Computed values

Compound; Space group; System; Theory; Remark; Result
monoclinic Y5AsSe5; C2/m, monoclinic; -; r2SCAN+rVV10; -; "electrons per atom (filled shells, Y 4d) 2.0; electrons per atom (filled shells, As 4s) 1.5; band centre from the Fermi level (filled shells, As 4s) -11.59 eV; electrons per atom (filled shells, As 4p) 4.0; band centre from the Fermi level (filled shells, As 4p) -3.43 eV; electrons per atom (filled shells, Se 4p) 4.7"
CaLa2FeO6; P-1; -; r2SCAN+U; -; net magnetic moment 0.00 μB per atom
orthorhombic ZrTiAu; Imma, orthorhombic; on the lattice of ZrTiIr; HISS; -; calculated band gap 0.00 eV
monoclinic Zr2RhGa3; Cm, monoclinic; -; r²SCAN; metallic, and in good metals electrons carry most of the heat; "bulk over shear modulus 2.40; longitudinal sound speed 5.16 km/s; transverse sound speed 2.67 km/s; mean sound speed 2.99 km/s; Debye temperature 344 K; minimum lattice thermal conductivity 0.87 W/(m K)"